Na2ZnGe2Se6 in I4/mcm, at 300 K by r²SCAN+rVV10 → lattice thermal conductivity 1.0 W/(m K), isotopically pure lattice thermal conductivity 1.0 W/(m K), lattice thermal conductivity in 100 nm grains 0.86 W/(m K), lattice thermal diffusivity 0.67 mm²/s, isochoric heat capacity 1.54 MJ/(m³ K), heat capacity weighted anharmonic linewidth percent of frequency 5.8
Ba₃Cu₂Al₂F₁₆ in P2₁ by r²SCAN and HSE06 → highest polar longitudinal frequency 725 cm-1
Sr₂CaMoO₆ in P2₁/c, N incorporated on the O sublattice, site 4e at 0.36 0.23 0.05 by r²SCAN with HSE06 band edges (remark: further charges may be stable) → unpaired electrons (charge +3) 0.00, unpaired electrons (charge +2) 1, unpaired electrons (charge -1) 0.00
MgZr2Al in P4/mmm by r2SCAN meta-GGA → wavelength (dip in reflectance) 490 nm, reflectance (dip in reflectance) 52 %
Hf₄InC₂Se in P-6m2 by r2SCAN meta-GGA → mean interband ε2 from 800 to 2500 nm 30
Fe₄Ir₂GaSn in P-4m2, on the lattice of Fe4Ir2GaGe by MVS → density of states within about 0.2 eV of the Fermi level 0.617 states/eV per atom, spin polarisation near the Fermi level -44.93 %, largest spin moment on one atom 3.064 μB
La₂Ir₄GeP₃ in P-4m2 by r2SCAN meta-GGA → shear modulus 75.6 GPa, Young's modulus 199 GPa, Poisson ratio 0.32, density 11.6 g/cm³, hydrostatic bulk modulus 182 GPa, universal anisotropy index 0.28
CaCu2Al2 in I4/mmm, Cu 2p core level, reference: copper, in space group 225 by r2SCAN meta-GGA → binding energy from the Fermi level 933.36 eV, binding energy shift 0.66 eV, initial state part of the shift 0.74 eV, screening part of the shift -0.08 eV